Simulation summary

* monoclinic hafnium germanate (P21/c, monoclinic): MACE-MPA-0 (machine-learned potential) cell volume V (12 atoms) 133.5 Å³
* tetragonal Zr2TiNi4Sb4 (I-42m, tetragonal): r2SCAN volume of the unit cell 429.7 Å³, number of atoms in the cell 22
* monoclinic KFe2SbO5 (C2/c, monoclinic): r2SCAN+U unit-cell volume (36 atoms) 547.9 Å³
* trigonal CdPbSe2 (P3m1, trigonal): PBEsol unit-cell volume (4 atoms) 131.0 Å³
* Y4ScAlN6 (C2/m): PBE0+SOC cell volume V 314.1 Å³, number of formula units Z 2, volume per atom 13.09 Å³
* orthorhombic TiGeO4 (Cmmm, orthorhombic): HSE06 cell volume V (Z = 2) 117.9 Å³
* zinc-blende niobium nitride: SevenNet-0 (machine-learned potential) volume of the unit cell 110.0 Å³, number of formula units Z 4
* monoclinic HfZr2SnSe8 (Cm, monoclinic): r2SCAN+D3(BJ) cell volume V 619.3 Å³, number of atoms in the cell 24
* monoclinic ordered GeS0.5Te1.5 (Cm, monoclinic): HSE06+D3(BJ) unit-cell volume (12 atoms) 366.6 Å³, volume per atom 30.55 Å³
* Ga2Te3 (Cc): HSE06+D3 unit cell volume 592.4 Å³, number of formula units Z 4
* orthorhombic Al2TaC2 (Imm2, orthorhombic): r2SCAN unit cell volume (Z = 2) 117.9 Å³
* tetragonal ordered LiIn0.5Ga0.5Te2 (I-4, tetragonal): HSE06 unit cell volume (16 atoms) 505.0 Å³, volume per atom 31.57 Å³
* Zr2N (I41/amd): r2SCAN unit cell volume 197.0 Å³, number of formula units Z 4
* tetragonal Th2CuAgP2O2 (P-4m2, tetragonal): r2SCAN unit cell volume (8 atoms) 132.9 Å³
* monoclinic Ti3Ge5As (C2, monoclinic): HISS cell volume 275.8 Å³, number of formula units Z 2
* CaLa2Al (P4/mmm): r2SCAN cell volume 140.5 Å³, number of atoms in the cell 4
* tetragonal ordered Hg0.5Zn0.5Se0.25Te0.75 (P-4m2, tetragonal): PBEsol+D3(BJ) unit cell volume (8 atoms) 227.8 Å³
* Sr2TiMoO6 (I4/m): PET-OMat-S (machine-learned potential) unit cell volume (Z = 2) 255.0 Å³
* hexagonal arsenic trioxide (P63mc, hexagonal): PET-OMAD-S (machine-learned potential) cell volume V 247.7 Å³, number of formula units Z 4
* TlFeSe2O8 (P321): PBE+U unit cell volume (Z = 1) 207.4 Å³
* tetragonal La3Al (I-4, tetragonal): r2SCAN unit-cell volume (32 atoms) 1065 Å³
* B2 LuIr (Pm-3m): SevenNet-0 (machine-learned potential) unit-cell volume 37.77 Å³, number of formula units Z 1
* rhombohedral TiTa3Zr2N6 (R32, rhombohedral): PBEsol unit cell volume (hexagonal axes) 384.2 Å³, number of formula units Z 3
* rhombohedral Na2LaO6I (R-3, rhombohedral): r2SCAN volume of the conventional unit cell (hexagonal axes) 415.0 Å³, number of formula units Z 3, volume per atom 13.83 Å³